Calculated properties

r²SCAN+rVV10 run on K2MgBeP2 (Ibam) finished: volume = 22 Å³/atom